Calculated properties

| compound | space group | case | functional | result |
|---|---|---|---|---|
| MoNb₂Si₂ | P4/mbm | Cr-for-Mo substitution, 1 in 6 | PBEsol+SOC | density of electronic states g(E) within roughly 0.4 eV on either side of the Fermi level 0.658 states/eV per atom; maximum local spin moment 1.804 μB; maximum absolute m_orb over all atomic sites 0.013 μB |
| SnPdY | P31m | neutral antisite Pd on the Y sublattice, 27-atom cell | optB88-vdW | density of electronic states g(E) within roughly 0.4 eV on either side of the Fermi level 0.518 states/eV per atom |
| HgZnZr₂Sc₈ | I4/mmm | +2% uniaxial strain along [110] | PBEsol | density of electronic states g(E) within roughly 0.4 eV on either side of the Fermi level 1.370 states/eV per atom; strain energy 1.941 meV/atom; σ_uniaxial (tensile > 0) 1.330 GPa |
| Sn2Si5 | P1 | P substituting for Si (site 7 of 10), 1 in 20 | HSEsol+SOC | density of electronic states g(E) within roughly 0.4 eV on either side of the Fermi level 0.161 states/eV per atom |